Simulation summary

Sr2AmMoO6 in P21/c by r2SCAN+U => M_tot per f.u. 7.0 Bohr magnetons